Simulation summary

With r2SCAN+rVV10 with HSE06 band edges, we obtain for substitutional F on the Se site (F_Se) in Ag2CdSSe3Sn in Cm (Wyckoff 4b, (x, y, z) = (0.12, 0.24, 0.74)) (remark: further charges may be stable) a trap level E_t − E_v (−1/+1) of 0.76 eV and a trap depth E_c − E_t (−1/+1) of 0.06 eV. Calculations on the magnesium mercury sulfide Mg2HgS3 in Cmc21 with r2SCAN+rVV10 yield a net spin moment of 0.0 μ_B/atom.